* CuZn2AlS4 [I-4], temperature: 300, bands: hse06, carriers: holes, doping: 19: strained cells' stresses (r2SCAN) input longitudinal modulus for the AMSET calculation 133 GPa